First-principles data

hexagonal Ba10Al3Ge7 (P63/mcm) by r²SCAN → K0 31 GPa
trigonal FrAgGeF6 (P312) by r²SCAN → conduction-band effective mass 0.59 m₀
I4/mcm TiSb2(101) on R-3m RbLaS2(10-14) by r2SCAN+rVV10 with HSE06 band edges (remark: this method failed a lab check: a barrier's change between two metals on one substrate) → n-type SBH 0.779 eV, p-type SBH 2.65 eV
bixbyite indium oxide, complex of an O self-interstitial and In-site Hf by PBE0 → Eb for Hf_In⁺¹ + O_i⁺¹ ⇌ (Hf_In–O_i)⁺² (positive means attraction) -0.10 eV, Eb for Hf_In⁺¹ + O_i⁰ ⇌ (Hf_In–O_i)⁺¹ (positive means attraction) 0.64 eV, Eb for Hf_In⁺¹ + O_i⁻² ⇌ (Hf_In–O_i)⁻¹ (positive means attraction) 1.43 eV
monoclinic PbMn2I6 (C2/m), 2D sheet, 2-layer by r2SCAN+D3(BJ) → surface ionization potential 6.10 eV
cubic Ba4MnTa3O12 (Im-3m) by r2SCAN+U → Ba 5d partial density of states at the Fermi level per eV per Ba atom 0.041, Mn 3d partial density of states at the Fermi level per eV per Mn atom 0.081, Ta 5d partial density of states at the Fermi level per eV per Ta atom 0.82, O 2p partial density of states at the Fermi level per eV per O atom 0.047
triclinic SrGe2O5 (P-1), absolute temperature 600 K by r²SCAN → κL ∥ a (within one 100 nm grain) 2.2 W/m·K, intragrain lattice thermal conductivity along b for a grain size of 100 nm 2.4 W/m·K, c-axis lattice thermal conductivity of a single 100 nm grain 2.5 W/m·K
beta-silicon nitride, complex of Si-site Ge and N-site C by HSE (remark: shallow levels aren't counted) → maximum stable defect charge q 1 e